r2SCAN+U run on Ba9Ca3La4Fe8O30 (P1) finished: modulus of elasticity in shear = 49.7 GPa, modulus of elasticity = 128 GPa, lateral contraction ratio ν = 0.29, density ρ = 5.71 g/cm3, bulk modulus of elasticity = 98.5 GPa, A^U = 0.11
DFT (r2SCAN) run on Al4 Ir2 La1 Ni1 (R-3m) finished: modulus of elasticity in shear = 64.4 GPa, modulus of elasticity = 164 GPa, lateral contraction ratio ν = 0.27, density ρ = 8.39 g/cm3, bulk modulus of elasticity = 116 GPa, A^U = 0.93
r2SCAN+U run on Mn3 Ni1 O12 Y4 (P-1) finished: modulus of elasticity in shear = 81.1 GPa, modulus of elasticity = 212 GPa, lateral contraction ratio ν = 0.31, density ρ = 5.77 g/cm3, bulk modulus of elasticity = 184 GPa, A^U = 0.28
DFT (r2SCAN) run on Al4 Au1 Pt1 (P4/mmm) finished: modulus of elasticity in shear = 42.6 GPa, modulus of elasticity = 115 GPa, lateral contraction ratio ν = 0.35, density ρ = 7.84 g/cm3, bulk modulus of elasticity = 128 GPa, A^U = 0.24
DFT (r2SCAN) run on C3 Sc6 Se2 (C2/m) finished: modulus of elasticity in shear = 69.8 GPa, modulus of elasticity = 171 GPa, lateral contraction ratio ν = 0.22, density ρ = 4.06 g/cm3, bulk modulus of elasticity = 101 GPa, A^U = 0.12
DFT (r2SCAN) run on Ag2 Ca3 Li5 (P4/mbm) finished: modulus of elasticity in shear = 10 GPa, modulus of elasticity = 27 GPa
DFT (r2SCAN) run on Heusler Co2TiSn (Fm-3m) finished: modulus of elasticity in shear = 91.7 GPa, modulus of elasticity = 234 GPa, lateral contraction ratio ν = 0.27, density ρ = 8.50 g/cm3, bulk modulus of elasticity = 172 GPa, A^U = 0.39; vs measured: density 8.49 g/cm³ (AlCu2Mn type, X-ray density)
r2SCAN+U run on Ba2CoF6 (Cmce) finished: modulus of elasticity in shear = 23.1 GPa, modulus of elasticity = 62.1 GPa, lateral contraction ratio ν = 0.35, density ρ = 4.92 g/cm3, bulk modulus of elasticity = 67.3 GPa, A^U = 2.0
DFT (r2SCAN) run on Pd16Se7 (I-43m) finished: modulus of elasticity in shear = 28.2 GPa, modulus of elasticity = 78.7 GPa, lateral contraction ratio ν = 0.40, density ρ = 9.45 g/cm3, bulk modulus of elasticity = 127 GPa, A^U = 0.04
r2SCAN+rVV10 run on C6H2KN3O7 (P21/m) finished: modulus of elasticity in shear = 6.6 GPa, modulus of elasticity = 18.1 GPa, lateral contraction ratio ν = 0.37, density ρ = 2.11 g/cm3, bulk modulus of elasticity = 19.7 GPa, A^U = 13
DFT (r2SCAN) run on As3 Cs1 Zn4 (P4/mmm) finished: modulus of elasticity in shear = 23.7 GPa, modulus of elasticity = 59.0 GPa, lateral contraction ratio ν = 0.24, density ρ = 5.52 g/cm3, bulk modulus of elasticity = 37.3 GPa, A^U = 0.60
DFT (r2SCAN) run on Ba1 In2 Pd1 Sn1 (I4mm) finished: modulus of elasticity in shear = 24.8 GPa, modulus of elasticity = 65.1 GPa, lateral contraction ratio ν = 0.31, density ρ = 7.25 g/cm3, bulk modulus of elasticity = 56.5 GPa, A^U = 0.25